Computed values

| Formula | Case | Functional | Remark | Result |
|---|---|---|---|---|
| amorphous Nb0.7Y0.3O2.2 in contact with InGaAs2 | - | r2SCAN with hybrid band edges | a learned potential made the glass; this method failed its lab check | conduction band discontinuity ΔE_c (positive if higher in the insulator) 1.833 eV; valence band discontinuity ΔE_v (positive if higher in the semiconductor) 3.016 eV |
| GaN (0001) with a FeCo2Si overlayer | - | r2SCAN with HSE06 band edges | this method failed its lab check | n-type Schottky barrier height 1.00 eV; p-type Schottky barrier height 2.15 eV |
| BeTe (001) with a HfSi overlayer | - | r2SCAN with HSE06 band edges | this method failed a lab check: a barrier's change between two contacts on one III–V crystal; this method failed a lab check: a barrier's change between two nitrides or other such compounds on Si or Ge | n-type Schottky barrier height 1.82 eV; p-type Schottky barrier height 0.59 eV |
| Si (001) with a PtAl2 overlayer | - | r2SCAN with HSE06 band edges | this method failed its lab check | n-type Schottky barrier height 0.65 eV; p-type Schottky barrier height 0.47 eV |
| AlAs (001) with a NbPd3 overlayer | - | r2SCAN with HSE06 band edges | this method failed its lab check | n-type Schottky barrier height 0.94 eV; p-type Schottky barrier height 1.06 eV |
| Ti5Ge3 on ZnTe(110) | - | r2SCAN with HSE06 band edges | this method failed a lab check: a barrier's change between two contacts on one III–V crystal; this method failed a lab check: a barrier's change between two nitrides or other such compounds on Si or Ge | n-type Schottky barrier height 0.863 eV; p-type Schottky barrier height 1.10 eV |
| ZrRh3 on O-terminated diamond(001) | - | r2SCAN with HSE06 band edges | this method failed its lab check | n-type Schottky barrier height 3.44 eV; p-type Schottky barrier height 1.85 eV |
| diamond (001) with a PdBi2 overlayer | - | r2SCAN with HSE06 band edges | this method failed its lab check | n-type Schottky barrier height 4.26 eV; p-type Schottky barrier height 1.03 eV |
| Pm-3m PrCd(110) on R-3m KLaO2(10-14) | - | r2SCAN+rVV10 with HSE06 band edges | this method failed a lab check: a barrier's change between two metals on one substrate; 4f levels left out | n-type Schottky barrier height 0.94 eV; p-type Schottky barrier height 4.19 eV |
| film of body-centered cubic Mo (110) on stannite-type Ag2ZnSnS4 (103) | - | r2SCAN+rVV10 with HSE06 band edges | this method failed a lab check: a barrier's change between two metals on one substrate | n-type Schottky barrier height 0.938 eV; p-type Schottky barrier height 0.387 eV |
| film of AlB2-type ThNi2 (10-10) on half-Heusler NbFeSb (110) | - | r2SCAN+rVV10 with HSE06 band edges | this method failed a lab check: a barrier's change between two metals on one substrate | n-type Schottky barrier height 0.54 eV; p-type Schottky barrier height 0.71 eV |
| O-terminated diamond (001) with a HfAl3 overlayer | - | r2SCAN with HSE06 band edges | this method failed its lab check | n-type Schottky barrier height 3.09 eV; p-type Schottky barrier height 2.21 eV |
| Pm-3m LuMg(110) on Fm-3m MgO(100), fit 2 | - | r2SCAN+rVV10 with HSE06 band edges | this method failed a lab check: a barrier's change between two metals on one substrate | n-type Schottky barrier height 1.85 eV; p-type Schottky barrier height 4.85 eV |
| film of cubic Co2MnSi (111) on trigonal CaMg2As2 (0001) | - | r2SCAN+rVV10 with HSE06 band edges | this method failed a lab check: a barrier's change between two metals on one substrate | n-type Schottky barrier height 0.42 eV; p-type Schottky barrier height 1.43 eV |
| c-BN (001) with a LaS overlayer | - | r2SCAN with HSE06 band edges | this method failed its lab check | n-type Schottky barrier height 2.77 eV; p-type Schottky barrier height 3.01 eV |
| Si (111) with a Lu5Si3 overlayer, with segregated Au | - | r2SCAN with HSE06 band edges | this method failed its lab check | n-type Schottky barrier height 0.17 eV; p-type Schottky barrier height 0.95 eV |
| film of tetragonal Hf3Te2 (001) on orthorhombic Sr3As4 (110) | - | r2SCAN+rVV10 with HSE06 band edges | this method failed a lab check: a barrier's change between two metals on one substrate | n-type Schottky barrier height 0.551 eV; p-type Schottky barrier height 0.579 eV |
| SiGe (110) with a ScRe2 overlayer | - | r2SCAN with HSE06 band edges | this method failed its lab check | n-type Schottky barrier height 0.55 eV; p-type Schottky barrier height 0.48 eV |
| film of cubic TiRu (110) on rhombohedral GeTe (11-20) | - | r2SCAN+rVV10 with HSE06 band edges | this method failed a lab check: a barrier's change between two metals on one substrate | n-type Schottky barrier height 0.46 eV |
| Cl as an interstitial at the interface of NiSi2(001) on Si(001) | 1.69×10¹⁴ per cm² | DFT-HSE06 | another sort of site lies lower; a lone dopant may differ; an idealized interface; the same calculation in r2SCAN failed its lab check | electron barrier height 0.62 eV; barrier height for hole injection from the contact 0.53 eV |
| MoSi2 on Si(111), with segregated Se | - | r2SCAN with HSE06 band edges | this method failed its lab check | n-type Schottky barrier height 0.43 eV; p-type Schottky barrier height 0.69 eV |
| H-terminated diamond (110) with a TiTe overlayer | - | r2SCAN with HSE06 band edges | this method failed its lab check | n-type Schottky barrier height 4.92 eV; p-type Schottky barrier height 0.37 eV |
| YSi on ZnS(110) | - | r2SCAN with HSE06 band edges | this method failed a lab check: a barrier's change between two contacts on one III–V crystal; this method failed a lab check: a barrier's change between two nitrides or other such compounds on Si or Ge | n-type Schottky barrier height 1.22 eV; p-type Schottky barrier height 2.14 eV |
| film of hexagonal La (0001) on rhombohedral KTbS2 (10-14) | - | r2SCAN+rVV10 with HSE06 band edges | this method failed a lab check: a barrier's change between two metals on one substrate; 4f levels left out | n-type Schottky barrier height 0.35 eV; p-type Schottky barrier height 2.79 eV |
| 3C-SiC (001) with a V3Sn overlayer | - | r2SCAN with HSE06 band edges | this method failed its lab check | n-type Schottky barrier height 0.27 eV; p-type Schottky barrier height 1.95 eV |
| Ru (0001) on top of CaF2 (111) (fluorite type) | - | r2SCAN+rVV10 with HSE06 band edges | - | n-type Schottky barrier height 3.52 eV |
| GaAs (001) with a VB2 overlayer | - | r2SCAN with HSE06 band edges | this method failed its lab check | n-type Schottky barrier height 0.73 eV; p-type Schottky barrier height 0.49 eV |
| film of tetragonal Pd4Se (100) on tetragonal CuAlS2 (101) | - | r2SCAN+rVV10 with HSE06 band edges | this method failed a lab check: a barrier's change between two metals on one substrate | n-type Schottky barrier height 1.96 eV; p-type Schottky barrier height 1.17 eV |
| amorphous Ge0.9Si0.1O2 in contact with 4H-SiC | - | r2SCAN with hybrid band edges | a learned potential made the glass; this method failed a lab check: barrier for electrons | conduction band discontinuity ΔE_c (positive if higher in the insulator) 0.194 eV |
| film of orthorhombic YGe (001) on antifluorite K2Te (110) | - | r2SCAN+rVV10 with HSE06 band edges | this method failed a lab check: a barrier's change between two metals on one substrate | n-type Schottky barrier height 0.746 eV; p-type Schottky barrier height 2.04 eV |
| film of cubic BaMoO3 (111) on trigonal GeO2 (10-10) | - | r2SCAN+rVV10 with HSE06 band edges | this method failed a lab check: a barrier's change between two metals on one substrate | n-type Schottky barrier height 1.10 eV; p-type Schottky barrier height 4.33 eV |
| amorphous Ba0.8Ga0.2O0.94N0.1 in contact with 4H-SiC | - | r2SCAN with hybrid band edges | a learned potential made the glass; this method failed a lab check: barrier for electrons | conduction band discontinuity ΔE_c (positive if higher in the insulator) -0.625 eV |